Calculated properties

Zn2SiO4 (space group I-42m) by r2SCAN (remark: signs depend on the cell's orientation) → ions' part of the Pockels coefficient (r41) 0.23 pm/V, ions' part of the Pockels coefficient (r63) -0.14 pm/V
huntite-type YGa3(BO3)4 by r2SCAN (remark: signs depend on the cell's orientation) → ions' part of the Pockels coefficient (r11) -0.54 pm/V, ions' part of the Pockels coefficient (r41) -0.08 pm/V
CaAlO(BO3) (space group Ccc2, no. 37) by r2SCAN (remark: signs depend on the cell's orientation) → ions' part of the Pockels coefficient (r33) 0.54 pm/V, ions' part of the Pockels coefficient (r23) -0.50 pm/V, ions' part of the Pockels coefficient (r13) -0.25 pm/V, ions' part of the Pockels coefficient (r42) -0.34 pm/V, ions' part of the Pockels coefficient (r51) -0.13 pm/V
orthorhombic AgGaS2 by r2SCAN (remark: signs depend on the cell's orientation) → ions' part of the Pockels coefficient (r33) 1.29 pm/V, ions' part of the Pockels coefficient (r13) -0.90 pm/V, ions' part of the Pockels coefficient (r23) -0.91 pm/V, ions' part of the Pockels coefficient (r51) -0.80 pm/V, ions' part of the Pockels coefficient (r42) -0.71 pm/V
CaBi2PdO6 (space group R3, no. 146) by r2SCAN (remark: signs depend on the cell's orientation) → ions' part of the Pockels coefficient (r51) -10.6 pm/V, ions' part of the Pockels coefficient (r11) -7.37 pm/V, ions' part of the Pockels coefficient (r13) -7.97 pm/V, ions' part of the Pockels coefficient (r41) -6.79 pm/V, ions' part of the Pockels coefficient (r33) -5.02 pm/V, ions' part of the Pockels coefficient (r22) -6.14 pm/V
Tl3AsO4 (space group P63, no. 173) by r2SCAN (remark: signs depend on the cell's orientation) → ions' part of the Pockels coefficient (r33) 6.43 pm/V, ions' part of the Pockels coefficient (r51) -1.08 pm/V, ions' part of the Pockels coefficient (r41) -0.30 pm/V, ions' part of the Pockels coefficient (r13) 0.24 pm/V
LaY3O6 (space group C2, no. 5) by r2SCAN (remark: signs depend on the cell's orientation) → ions' part of the Pockels coefficient (r22) -0.31 pm/V, ions' part of the Pockels coefficient (r61) 0.18 pm/V, ions' part of the Pockels coefficient (r32) -0.23 pm/V, ions' part of the Pockels coefficient (r43) -0.16 pm/V, ions' part of the Pockels coefficient (r41) 0.09 pm/V, ions' part of the Pockels coefficient (r52) 0.05 pm/V
Ca2TiO(PO4)2 (space group Cc, no. 9) by r2SCAN (remark: signs depend on the cell's orientation) → ions' part of the Pockels coefficient (r33) -20.3 pm/V, ions' part of the Pockels coefficient (r13) -11.3 pm/V, ions' part of the Pockels coefficient (r53) -10.2 pm/V, ions' part of the Pockels coefficient (r11) -9.24 pm/V, ions' part of the Pockels coefficient (r31) -9.61 pm/V, ions' part of the Pockels coefficient (r51) -7.34 pm/V
SrPbGeO4 (space group P212121, no. 19) by r2SCAN (remark: signs depend on the cell's orientation) → ions' part of the Pockels coefficient (r63) 1.40 pm/V, ions' part of the Pockels coefficient (r41) 0.60 pm/V, ions' part of the Pockels coefficient (r52) -0.85 pm/V
SrPdWO6 (space group P312, no. 149) by r2SCAN (remark: signs depend on the cell's orientation) → ions' part of the Pockels coefficient (r22) 1.50 pm/V, ions' part of the Pockels coefficient (r41) -0.33 pm/V
SrCl2·6H2O (space group P321, no. 150) by r2SCAN and r2SCAN+rVV10 (remark: signs depend on the cell's orientation) → ions' part of the Pockels coefficient (r11) -0.63 pm/V, ions' part of the Pockels coefficient (r41) 0.67 pm/V
CaLaAsTe (space group R3m, no. 160) by r2SCAN and r2SCAN+rVV10 (remark: signs depend on the cell's orientation) → ions' part of the Pockels coefficient (r13) -1.60 pm/V, ions' part of the Pockels coefficient (r51) -1.61 pm/V, ions' part of the Pockels coefficient (r33) -1.86 pm/V, ions' part of the Pockels coefficient (r22) 0.20 pm/V